DFT results

According to the learned potential PET-OMATPES, at its own relaxed structure and not DFT's, F7Ni2Y in P212121 has a MLIP-relaxed volume of 11.35 Å^3/atom, a formation energy ΔE_f with structures relaxed and evaluated by a machine-learned interatomic potential of -3.065 eV/atom and a ΔE_MLIP vs. competing phases (all phases MLIP-relaxed) of 85 meV/atom.